At the rev-vdW-DF2 level, orthorhombic WMoS$_{4}$ [Amm2] shows a unit-cell volume of 218.5 Å³ and a number of formula units Z of 2.
At the GGA-PBEsol level, tetragonal Ba$_{2}$NiP$_{2}$ [I4/mmm] shows a cell volume of 300.8 Å³ and a number of atoms in the cell of 10.
At the EAM (force field) level, Co3PtCu5 [Fmm2] shows a volume of the conventional unit cell of 416.5 Å³ and a number of formula units Z of 4.
At the SevenNet-l3i5 (machine-learned potential) level, tetragonal Y$_{2}$Au$_{2}$Bi [P4/mbm] shows a volume of the conventional unit cell of 248.8 Å³ and a number of atoms in the cell of 10.
According to PET-MAD-S 1.6 (machine-learned potential), tetragonal NbSiSb [P4/nmm] has a conventional cell volume (Z = 2) of 109.8 Å³.
At the r²SCAN level, EuO4Sc2 [Fd-3m] shows a conventional cell volume of 781.2 Å³ and a number of formula units Z of 8.
According to PET-MAD-S 1.6+D3(BJ) (machine-learned potential), triclinic AgBiW$_{2}$O$_{8}$ [P-1] has a cell volume V of 159.6 Å³, a number of formula units Z of 1 and a volume per atom of 13.30 Å³.
According to PET-OMAD-S (machine-learned potential), orthorhombic BeCd$_{3}$S$_{2}$Te$_{2}$ [Fmm2] has a unit cell volume (32 atoms) of 827.3 Å³.